Calculated properties

Within DFT (r2SCAN), Fe3CoPt4 (C2/m) (remark: another spin order may be lower) is found to have a total magnetic moment per formula unit of 12.89 μB. Fe5N (Pbam) was studied in DFT (r2SCAN), where its net moment equals 13.56 μB/formula unit. Li₄CrSiO₆ (#5) was studied in r2SCAN+U, where its net magnetic moment equals 2.00 μB/formula unit. La3IrO7 (Cmcm) was studied in PBEsol+SOC (remark: doubtful; other calculations of this phase find no net moment), where its magnetic moment per formula unit equals 1.02 μB. Within DFT (r2SCAN), MnNiGeO4 (Imma) is found to have a magnetic moment per formula unit of 0.00 μB. Within r2SCAN+U, Rb₂FeTiO₄ (#36) (remark: the magnetic order is undecided) is found to have a total spin moment per formula unit of 0.00 μB. NiPtTe₄ (#10) was studied in r2SCAN+rVV10, where its magnetic moment equals 0.00 μB per formula unit. Within DFT (r2SCAN), Co₂Ni₅Pd₄ (#12) is found to have a net magnetic moment of 9.13 μB/formula unit.